DFT results

Compound; Space group; Method; Result
Sc2FeGa3 intermetallic; P63/mmc; r²SCAN + SOC; "Fe orbital moment for magnetization along [120] 0.054 Bohr magnetons; μ_orb of Sc (spins ∥ a) -0.001 Bohr magnetons"
Ti3FeRh2Al3 intermetallic; P-62m; r²SCAN + SOC; "Ti orbital moment for magnetization along [210] -0.003 Bohr magnetons; Ti orbital moment for magnetization along the c axis -0.001 Bohr magnetons"
zirconium vanadium germanide (Zr3V2Ge3); P63/mcm; r²SCAN + SOC; "V orbital moment for magnetization along the c axis -0.022 Bohr magnetons; μ_orb of V (spins ∥ a) -0.025 Bohr magnetons"
hafnium manganese silicide (Hf6MnSi2); P-62m; r²SCAN + SOC; "Mn orbital moment for magnetization along the c axis -0.046 Bohr magnetons; μ_orb of Mn (spins ∥ a) -0.045 Bohr magnetons"
Cr3NiIr4; I4/mmm; r²SCAN + SOC; "Ni orbital moment for magnetization along the c axis 0.043 Bohr magnetons; μ_orb of Ni (spins ∥ a) 0.034 Bohr magnetons"
HfZrMnCo; P4mm; r²SCAN + SOC; "Mn orbital moment for magnetization along the c axis -0.036 Bohr magnetons; Co orbital moment for magnetization along the c axis 0.056 Bohr magnetons"
La12Co6Au; Im-3; r²SCAN + SOC; "Co orbital moment for magnetization along the c axis 0.039 Bohr magnetons; μ_orb of Co (spins ∥ a) 0.040 Bohr magnetons"
RhPd14Ag intermetallic; Amm2; r²SCAN + SOC; "μ_orb of Ag (spins ∥ b) 0.004 Bohr magnetons; Ag orbital moment for magnetization along the c axis 0.004 Bohr magnetons"
HgCrMoF6; P-31c; r²SCAN + SOC; "Cr orbital moment for magnetization along the c axis -0.027 Bohr magnetons; Mo orbital moment for magnetization along the c axis -0.079 Bohr magnetons; Cr orbital moment for magnetization along [1 −1 0] -0.025 Bohr magnetons; Mo orbital moment for magnetization along [1 −1 0] -0.066 Bohr magnetons"
TaFe4Ir intermetallic; F-43m; r²SCAN + SOC; "μ_orb of Ta (spins ∥ a) -0.070 Bohr magnetons; μ_orb of Fe (spins ∥ a) 0.103 Bohr magnetons; μ_orb of Ir (spins ∥ a) 0.138 Bohr magnetons"
ScFeRhSi2; I-4m2; r²SCAN + SOC; "μ_orb of Rh (spins ∥ b) 0.002 Bohr magnetons; orbital moment per Rh atom for M ∥ [1 0 −0.08] 0.000 Bohr magnetons"
aluminum vanadium telluride (AlV2Te4); Fd-3m; r²SCAN + SOC; "μ_orb of Al (spins ∥ a) 0.003 Bohr magnetons; μ_orb of V (spins ∥ a) -0.028 Bohr magnetons; μ_orb of Te (spins ∥ a) 0.009 Bohr magnetons"
Y2CoAl3 intermetallic; R-3m; r²SCAN + SOC; μ_orb of Co (spins ∥ a) 0.074 Bohr magnetons
calcium iron phosphide (Ca3Fe4P4); I-43m; r²SCAN + SOC; μ_orb of Fe (spins ∥ a) 0.044 Bohr magnetons
ScHfFeCo intermetallic; P4mm; r²SCAN + SOC; "Hf orbital moment for magnetization along the c axis -0.002 Bohr magnetons; Fe orbital moment for magnetization along the c axis 0.002 Bohr magnetons; Co orbital moment for magnetization along the c axis 0.046 Bohr magnetons; μ_orb of Sc (spins ∥ a) -0.003 Bohr magnetons; μ_orb of Hf (spins ∥ a) -0.003 Bohr magnetons"
Ca3Cd3CoO8; R-3m; r²SCAN + SOC; "Co orbital moment for magnetization along [110] 0.055 Bohr magnetons; orbital moment per Co atom for M ∥ [−0.38 0.38 1] 0.039 Bohr magnetons"